Computed values

According to HSE06 hybrid DFT, rhombohedral NbSi$_{3}$CGe$_{3}$ (R3m, no. 160) has an average DOS within approximately ±0.2 eV of the Fermi level of 0.301 states/eV per atom.
At the WC level, HfV3 (Fm-3m) shows an average DOS within approximately ±0.2 eV of the Fermi level of 1.828 states/eV per atom and a mean carrier speed at the Fermi energy of 3.362 10⁵ m/s.